Calculated properties

* rhombohedral Mn3MoO6 (space group R3, no. 146): hybrid DFT (HSE06) mean atomic volume 11.4 Å³/atom
* amorphous Si23.3La12O64.7: r2SCAN+rVV10 (remark: a learned potential made the glass) Cahill–Pohl κ_min at 300 K 0.89 W/m-K, high-temperature minimum thermal conductivity (Cahill model) 0.99 W/m-K, longitudinal wave velocity 5.01 km s⁻¹, shear-wave velocity VS 2.75 km s⁻¹
* orthorhombic FrLi2Cl3 (space group Pbcn, no. 60): r2SCAN+rVV10 energy above hull (E_hull) 0.0 meV per atom, D_calc 3.69 g/cc, formation energy E_f calculated with spin–orbit coupling (SOC) -2.178 eV atom⁻¹
* Ag2Zn5Al (space group I4/mmm): MACE-MPA-0 (machine-learned potential) mean atomic volume 15.6 Å³/atom